## Sm3RuO7 (space group Amm2)
r²SCAN results
remark: 4f levels left out
E_hull: 0.0 meV/atom
calculated density: 7.43 g/cc
μ_net without 4f moments: 0.00 μB per formula unit

## YCuO3 (space group Pnma)
r²SCAN results
E_hull: 31 meV/atom
cohesion energy: 5.58 eV per atom
calculated density: 5.92 g/cc

## Cs3RbAu4 (space group Pmmm)
r²SCAN results
E_hull: 14 meV/atom
cohesion energy: 2.40 eV per atom
calculated density: 6.96 g/cc
energy of formation including the spin-orbit interaction: -0.281 eV per atom

## YCuMg14O16 (space group P4/mmm)
r²SCAN results
E_hull: 105 meV/atom
cohesion energy: 5.24 eV per atom
calculated density: 3.95 g/cc

## Sr2YPuO6 (space group P21/c)
r2SCAN+U results
E_hull: 0.0 meV/atom
calculated density: 6.60 g/cc

## Ag2SnSe2S (space group Cmc21)
r2SCAN+rVV10 results
E_hull: 39 meV/atom
cohesion energy: 3.31 eV per atom
calculated density: 5.58 g/cc
energy of formation including the spin-orbit interaction: -0.262 eV per atom

## V3Si2O5(OH)4 (space group P31m)
r2SCAN+U+rVV10 results
E_hull: 42 meV/atom
calculated density: 3.26 g/cc

## Sr2Bi2O7 (space group Imma)
r²SCAN results
E_hull: 0.0 meV/atom
cohesion energy: 4.42 eV per atom
calculated density: 7.03 g/cc
energy of formation including the spin-orbit interaction: -1.789 eV per atom

## Tl2US2F2 (space group C2/m)
r2SCAN+rVV10 results
E_hull: 110 meV/atom
cohesion energy: 4.60 eV per atom
calculated density: 7.41 g/cc
energy of formation including the spin-orbit interaction: -1.899 eV per atom

## BaSnS2 (space group P21/c)
r2SCAN+rVV10 results
E_hull: 0.0 meV/atom
cohesion energy: 4.49 eV per atom
calculated density: 4.62 g/cc
energy of formation including the spin-orbit interaction: -1.527 eV per atom
experimental value: density = 4.65 g/cm³ (monoclinic, calculated from X-ray cell)

## CaCuRhO4 (space group C2/c)
r2SCAN+U results
E_hull: 66 meV/atom
calculated density: 5.50 g/cc

## Sr5O(PO4)3 (space group P63/m)
r²SCAN results
E_hull: 23 meV/atom
cohesion energy: 5.73 eV per atom
calculated density: 4.06 g/cc

## K3PmY2Te6 (space group C2/m)
r2SCAN+rVV10 results
remark: 4f levels left out
E_hull: 1 meV/atom
calculated density: 4.71 g/cc
energy of formation including the spin-orbit interaction: -1.655 eV per atom

## C12H22CdCl2N4S2 (space group P-1)
r2SCAN+rVV10 results
E_hull: 141 meV/atom
cohesion energy: 4.26 eV per atom
calculated density: 1.75 g/cc

## SrCdMn2F8 (space group Cmmm)
r2SCAN+U results
E_hull: 65 meV/atom
calculated density: 4.22 g/cc

## Cs2Po (space group Fm-3m)
r2SCAN+rVV10 results
E_hull: 25 meV/atom
cohesion energy: 2.44 eV per atom
calculated density: 4.27 g/cc
energy of formation including the spin-orbit interaction: -1.050 eV per atom